DFT results

Task: estimate the DFT-LDA result for Sr2CdI6 (strontium cadmium iodide) (P-31m, No. 162).
Answer: unit-cell volume 354.3 Å³, number of atoms in the cell 9 and volume per atom 39.37 Å³